DFT results

Crystal  Space group  Theory  Result
Cd₂PbCs₂Se₄  C2/m  r²SCAN+rVV10  conduction-band effective mass along b 0.30 m0; effective electron mass at 10° to the a direction 0.49 m0; me* at 10° from the ab-plane normal 1.2 m0
LaAgCsBr₆  C2  r²SCAN+rVV10  ΔEf -1.50 eV/atom